DFT results

* ordered Ta₂.₅Nb₀.₅CN₂ (Amm2, #38): PBEsol θD from elastic constants 540.5 K
* SrYBS4 (P21/m): r2SCAN hole effective mass along b 0.33 m_0, mh* (29° from c*) 2.0 m_0, hole effective mass mh* at 29° from [100] 3.5 m_0
* RhPb/diamond(110) Schottky junction: r2SCAN with HSE06 band edges (remark: this method failed its lab check) barrier height ΦBn 4.27 eV, barrier height ΦBp 1.02 eV
* Ga₄GeSb₂Se (I4̄, #82): r2SCAN, averaged at 300 K, over all directions mean hole effective mass mh* 0.35 m_0
* P-3m1 SnSe2(0001) on I-42d CuGaSe2(101): r2SCAN+rVV10 with HSE06 band edges hole barrier from the film into the substrate -0.562 eV, electron barrier from the substrate into the film -0.657 eV
* PuInPbBr₆ (P3̄1c, #163): r2SCAN+U energy above hull (E_hull) 12 meV per atom, calculated density 4.92 g cm⁻³
* ordered Hf₀.₅Ti₀.₅S₂ (P2/m, #10), p-type carriers: HSE06 + spin-orbit coupling absolute Seebeck coefficient S(T = 600 K) at doping level N = 1e+18 cm⁻³ 652 uV/K, absolute Seebeck coefficient S(T = 600 K) at doping level N = 1e+19 cm⁻³ 454 uV/K, absolute Seebeck coefficient S(T = 600 K) at doping level N = 1e+20 cm⁻³ 259 uV/K, absolute Seebeck coefficient S(T = 600 K) at doping level N = 1e+21 cm⁻³ 95 uV/K
* Sn₅CuNi₄Ti₄Sc (R3m, #160): HSE06 net spin moment 0.00 μB per atom